Simulation summary

Hf2GaN in Cm, No. 8 by DFT (PBEsol) → unit cell volume 121.3 Å³, number of atoms in the cell 8, volume per atom 15.17 Å³